Computed values

[r2SCAN] Ag2Ba3Ga9 [Immm]: EFG tensor eigenvalue Vzz for Ag = -2.27 ×10²¹ V/m², EFG asymmetry parameter η at the Ag site = 0.44